Calculated properties

We ran r2SCAN+U on Ca3Mo2O7 [Cc] and found that its unit cell volume (Z = 4) is 610.1 Å³.

When β-molybdenum digermanide [I4/mmm, tetragonal] is calculated with DFT-LDA, the unit cell volume (6 atoms) is 87.09 Å³ and the volume per atom is 14.52 Å³.

When Au2Ag3 [R-3m] is calculated with DFT (PBEsol), the volume of the unit cell (hexagonal axes) is 251.5 Å³ and the number of formula units Z is 3.

When PbSn₄S₅ [R3̄m, rhombohedral] is calculated with r2SCAN meta-GGA, the volume of the conventional unit cell (hexagonal axes, 30 atoms) is 748.2 Å³.

When SnSi7Ge8 [P-4m2] is calculated with DFT (PBE), the cell volume V (16 atoms) is 367.1 Å³.

When In₂Ga₃PAs₄ [R3m, rhombohedral] is calculated with r2SCAN meta-GGA, the volume of the conventional unit cell (hexagonal axes, 30 atoms) is 734.5 Å³ and the volume per atom is 24.48 Å³.

When ordered Sn₀.₅Ge₀.₅Se₂ [C2/m, monoclinic] is calculated with rVV10, the volume of the unit cell (12 atoms) is 302.5 Å³.

When TiMn₅Sn₂ [Amm2, orthorhombic] is calculated with DFT (PBE) (remark: doubtful), the unit cell volume (16 atoms) is 233.9 Å³.

When HfZrV₄H₈ [I4̄, tetragonal] is calculated with PET-OMat-S (machine-learned potential), the volume of the unit cell is 232.1 Å³ and the number of formula units Z is 2.

When Ge₂SSe [Pmm2, orthorhombic] is calculated with vdW-DF-C09, the cell volume is 86.78 Å³, the number of formula units Z is 1 and the volume per atom is 21.70 Å³.

When Sr2IrSiSe6 [P21] is calculated with r2SCAN meta-GGA, the unit cell volume is 2130 Å³ and the number of formula units Z is 8.

When TaNb3Co8Al4 [Pm-3m] is calculated with MACE-MPA-0 (machine-learned potential), the unit cell volume is 207.4 Å³ and the number of atoms in the cell is 16.

We ran PET-OMat-S (machine-learned potential) on Ti₈Mo₂CoNi [I4/mmm, tetragonal] and found that its unit cell volume (Z = 2) is 369.7 Å³.

We ran r2SCAN meta-GGA on Zr₂TiNbSb₂ [P4̄m2, tetragonal] and found that its volume of the conventional unit cell is 124.5 Å³ and its number of formula units Z is 1.

We ran r2SCAN meta-GGA on Zr4FePt [I422] and found that its cell volume V is 238.2 Å³ and its number of atoms in the cell is 12.

We ran DFT (PBEsol) on RePd₄Ag [Pmmm, orthorhombic] and found that its cell volume (6 atoms) is 88.45 Å³.

When TiWAl₂ [P4/mmm, tetragonal] is calculated with BLYP, the unit cell volume is 65.18 Å³ and the number of formula units Z is 1.

We ran r2SCAN+U on Ti₃V₁₀O₁₆ [P1, triclinic] and found that its volume of the conventional unit cell is 309.7 Å³, its number of formula units Z is 1 and its volume per atom is 10.68 Å³.

We ran r2SCAN+U on Y2Cr3O12 [R3] and found that its unit cell volume (hexagonal axes, 51 atoms) is 829.8 Å³.

When AlIn₃PAsSb₂ [Cm, monoclinic] is calculated with DFT (PBEsol), the cell volume V is 465.2 Å³, the number of formula units Z is 2 and the volume per atom is 29.07 Å³.

When Ti₃Se [R3̄c, rhombohedral] is calculated with DFT-LDA, the unit cell volume (hexagonal axes) is 423.1 Å³ and the number of atoms in the cell is 24.

We ran DFT (PBEsol) on YTaCu₂Si₄ [P4mm, tetragonal] and found that its unit-cell volume is 123.6 Å³ and its number of atoms in the cell is 8.

When MnIn₁₄GeTe₈Se₁₆ [Cm, monoclinic] is calculated with r2SCAN+rVV10, the unit-cell volume (80 atoms) is 2655 Å³ and the volume per atom is 33.19 Å³.

We ran r2SCAN meta-GGA on Ca4Rh7Bi6 [Im-3m] and found that its unit cell volume (34 atoms) is 716.0 Å³.